First-principles data

film of NbPt2 on GaAs(001) by r2SCAN -> γ_int 1.10 J/m²
Zr on Cd2SeTe(001) by r2SCAN -> γ_int -0.85 J/m²
Ta5B6 on β-Ga2O3(001) by r2SCAN -> γ_int 1.55 J/m²
film of Ga on ZnS(001) by r2SCAN -> γ_int 0.405 J/m²
film of ScZn12 on ZnO(10-10) by r2SCAN -> γ_int -0.26 J/m²
film of ScCu2Ga on AlGaN2(0001) by r2SCAN -> γ_int -0.18 J/m²
film of Hf3Si2 on Si(001), with segregated Er by r2SCAN -> γ_int 0.65 J/m²
film of Mg2Au on SiGe(001) by r2SCAN -> γ_int 0.67 J/m²